First-principles data

BaPb2Br5Cl (Cm); PBEsol; unit cell volume: 629.4 Å³; number of formula units Z: 2